DFT (r2SCAN) gives Ni₂SnTe₂Se (P2₁) a conventional cell volume (Z = 2) of 242.8 Å³ and a volume per atom of 20.23 Å³.
r2SCAN+rVV10 gives Ba2SrO3 (I4/mmm) a conventional cell volume (Z = 2) of 236.8 Å³.
MACE-MPA-0 (machine-learned potential) predicts that Sn4Ge3Si3 (Imm2) has a conventional cell volume of 535.1 Å³ and a number of atoms in the cell of 20.
DFT (PBEsol) gives In3P2 (R-3m) a conventional cell volume (hexagonal axes) of 328.2 Å³, a number of formula units Z of 3 and a volume per atom of 21.88 Å³.
DFT (PBE) predicts that Sr₂RuPbO₆ (I4/m) has a conventional cell volume (Z = 2) of 289.1 Å³.
DFT (r2SCAN) gives Hf₅ZrZn₆ (Immm) a conventional cell volume (24 atoms) of 425.8 Å³.
DFT (r2SCAN) gives BaSi2 (P6/mmm) a conventional cell volume (Z = 1) of 75.13 Å³.
DFT (r2SCAN) predicts that Li₂Fe₃N₃ (Cm) has a conventional cell volume of 159.0 Å³ and a number of atoms in the cell of 16.
PET-MAD-S 1.6 (machine-learned potential) predicts that CuIr₃ (Cmmm) has a conventional cell volume of 110.0 Å³ and a number of atoms in the cell of 8.
r2SCAN+U predicts that MoTeO₆ (P321) has a conventional cell volume of 335.5 Å³, a number of formula units Z of 3 and a volume per atom of 13.98 Å³.
HSE06+D3(BJ) gives SiS (Cmc2₁) a conventional cell volume of 170.6 Å³, a number of formula units Z of 4 and a volume per atom of 21.32 Å³.
DFT (LDA) predicts that RuO2 (Pa-3) has a conventional cell volume (Z = 4) of 109.2 Å³ and a volume per atom of 9.097 Å³.
PET-OMAD-S (machine-learned potential) gives B1 PbSe a conventional cell volume (Z = 4) of 227.5 Å³.
DFT (PBEsol) predicts that LiRuPb₂O₆ (R3) (remark: doubtful) has a conventional cell volume (hexagonal axes, 30 atoms) of 366.8 Å³.
r2SCANh predicts that ThNH (Pnma) has a conventional cell volume (12 atoms) of 172.2 Å³.
DFT (r2SCAN) predicts that Cs₃Hg₆Sn₄F₂₃ (C2/m) has a conventional cell volume (Z = 2) of 1395 Å³.
r2SCAN+SOC gives BaZn (Pm3̄m) a conventional cell volume of 67.88 Å³ and a number of formula units Z of 1.
hybrid DFT (HSE06) predicts that rock-salt ZrN (Fm3̄m) has a conventional cell volume of 94.88 Å³, a number of atoms in the cell of 8 and a volume per atom of 11.86 Å³.
MACE-MPA-0 (machine-learned potential) gives ordered Sn₀.₂₅Ge₀.₁₂₅Si₀.₆₂₅ (Cm) a conventional cell volume (16 atoms) of 386.8 Å³.
MS1 gives NpSn₃ (P4/mmm) a conventional cell volume of 94.92 Å³ and a number of formula units Z of 1.
DFT (r2SCAN) predicts that NiSi₂AsP₂ (Imm2) has a conventional cell volume of 215.5 Å³ and a number of atoms in the cell of 12.
DFT (r2SCAN) gives MgZnSn2O6 (R3) a conventional cell volume (hexagonal axes, 30 atoms) of 335.4 Å³.
hybrid DFT (HSE06) gives AuBiAs (P2₁3) a conventional cell volume (Z = 4) of 285.9 Å³.
r2SCAN-L gives CdHgZn₄S₆ (P3m1) a conventional cell volume (12 atoms) of 260.5 Å³.